Simulation summary

BaF8Hg2Li [P-1, no. 2] by r²SCAN -> net spin moment 0.08 Bohr magnetons per atom
Ba2GdInSe5 [Cmc21] by HSE06+D3 (remark: in its own antiferromagnetic order) -> net spin moment 0.00 Bohr magnetons per atom
cupric oxide [Pbcm, no. 57] by r2SCAN+U -> net spin moment 0.00 Bohr magnetons per atom
CuPt-ordered InGaAs2 [R3m] by r2SCAN+rVV10 -> net spin moment 0.00 Bohr magnetons per atom
CdLa2O6V [R-3, no. 148], in the MgLa2VO6 lattice by M06-SX -> net spin moment 0.10 Bohr magnetons per atom
CLaMn2Si2 [P4/mmm, no. 123] by r²SCAN -> net spin moment 0.00 Bohr magnetons per atom
SbSc4Te3 [Cmmm, no. 65] by r2SCAN+rVV10 -> net spin moment 0.00 Bohr magnetons per atom
Mn4VW [F-43m, no. 216] by r²SCAN -> net spin moment 0.18 Bohr magnetons per atom
rock-salt strontium oxide [Fm-3m, no. 225] by r2SCAN+rVV10 -> net spin moment 0.00 Bohr magnetons per atom
MgSc2MoO6 [P1] by r2SCAN+U -> net spin moment 0.00 Bohr magnetons per atom
AlMo4V5 [P4/mmm, no. 123] by r²SCAN -> net spin moment 0.00 Bohr magnetons per atom
magnesium metasilicate [P21, no. 4] by SCAN -> net spin moment 0.00 Bohr magnetons per atom
B2CeCo3 [P6/mmm, no. 191] by GGA-PBE -> net spin moment 0.00 Bohr magnetons per atom
Al4Cu2Fe3Zn [Pmmm, no. 47] by r²SCAN -> net spin moment 0.00 Bohr magnetons per atom
PbCrVO5 [C2/c] by r2SCAN+U -> net spin moment 0.00 Bohr magnetons per atom
CoNi12Ag3 [P4/mmm] by HSE (remark: doubtful: the cell isn't fully relaxed) -> net spin moment 0.73 Bohr magnetons per atom
FeHfPd6 [P4/mmm, no. 123], (001) plane strained biaxially by -0.8% by GGA-PBEsol -> net spin moment 0.55 Bohr magnetons per atom
FeNi2Au [I4/mmm] by r²SCAN -> net spin moment 1.10 Bohr magnetons per atom
Ni9Sn [P4/mmm] by GGA-PBEsol (remark: the magnetic order is undecided) -> net spin moment 0.38 Bohr magnetons per atom
Hf2V9Zr [R-3m, no. 166] by r²SCAN -> net spin moment 0.02 Bohr magnetons per atom
Mn3Ta2O8 [I41/a] by HSE (remark: in its own antiferromagnetic order) -> net spin moment 0.00 Bohr magnetons per atom
Cr4Ge5Sc2 [Ibam, no. 72] by r²SCAN -> net spin moment 0.00 Bohr magnetons per atom
Ac2O6Tc [P21/c, no. 14] by r²SCAN -> net spin moment 0.11 Bohr magnetons per atom
Au6MnZn2 [C2/c, no. 15] by r²SCAN -> net spin moment 0.00 Bohr magnetons per atom